DFT results

Task: estimate the MACE-MPA-0 (machine-learned potential) result for Al$_{6}$Cu$_{4}$CoRu (P2/m).
Answer: conventional cell volume 165.5 Å³ and number of atoms in the cell 12

Task: estimate the PBEsol result for CdHg3S4 (P-43m).
Answer: conventional cell volume (8 atoms) 202.8 Å³